DFT results

Crystal	Symmetry	Functional	Result
Mg2Zn4S5Se	P3m1	MACE-MPA-0 (machine-learned potential)	unit cell volume 261.8 Å³; number of atoms in the cell 12; volume per atom 21.82 Å³
RuNiGe4	R-3m	DFT (PBEsol)	unit cell volume (hexagonal axes) 286.6 Å³; number of formula units Z 3
ordered Fe2Sb0.5As0.5	Imma	DFT (PBEsol)	unit cell volume (24 atoms) 333.8 Å³
MgMnSi	P4/nmm	DFT (r2SCAN)	unit cell volume 100.2 Å³; number of formula units Z 2
CdFeZnF6	Cc	PBE+U	unit cell volume 490.7 Å³; number of atoms in the cell 36
CaZn2S2Se	P3m1	PBEsol+D3(BJ)	unit cell volume (Z = 1) 137.2 Å³
In4SnSb	P4/mmm	PET-OMat-S (machine-learned potential)	unit cell volume (6 atoms) 168.7 Å³
SnBiSe3	R-3	rVV10	unit cell volume (hexagonal axes, Z = 6) 909.5 Å³
Ti2CrN3	Immm	PET-OMat-S (machine-learned potential)	unit cell volume (Z = 2) 111.8 Å³
Mg4CdZnS6	P2/m	MACE-MPA-0 (machine-learned potential)	unit cell volume 217.4 Å³; number of atoms in the cell 12
SrPbCu2As2	P-3m1	PET-MAD-S 1.6 (machine-learned potential)	unit cell volume 130.7 Å³; number of formula units Z 1; volume per atom 21.79 Å³
Be2CuAlTe4	I-42m	HISS	unit cell volume (Z = 2) 396.6 Å³; volume per atom 24.79 Å³
EuAl2S4	Cccm	DFT (r2SCAN)	unit cell volume 646.8 Å³; number of atoms in the cell 28
PbGa2Se2Te2	Cccm	WC	unit cell volume 797.5 Å³; number of formula units Z 4
RbFe(OH)F3	Pnma	DFT (r2SCAN)	unit cell volume 376.3 Å³; number of formula units Z 4
NaMnVO4	Pnma	r2SCAN+U	unit cell volume 346.4 Å³; number of atoms in the cell 28; volume per atom 12.37 Å³
RbZn2(SeO3)2(OH)	P-1	DFT (r2SCAN)	unit cell volume 394.4 Å³; number of atoms in the cell 26
CaCd2As2	P-3m1	DFT-LDA	unit cell volume (5 atoms) 113.2 Å³; volume per atom 22.63 Å³
zinc-blende Si0.5Ge0.5	F-43m	SevenNet-0 (machine-learned potential)	unit cell volume (8 atoms) 175.3 Å³
orthorhombic PtSi	Pnma	DFT (PBE)	unit cell volume 122.9 Å³; number of atoms in the cell 8
Sr2TeCl2	P-3m1	HSE06+D3(BJ)	unit cell volume 153.0 Å³; number of formula units Z 1
CaO	-	PET-OMat-S (machine-learned potential)	unit cell volume (Z = 4) 113.4 Å³
Cu2CoIrS4	Pm	DFT (PBEsol)	unit cell volume (8 atoms) 134.2 Å³
K2FeSe2	Ibam	hybrid DFT (HSE06)	unit cell volume (Z = 4) 588.6 Å³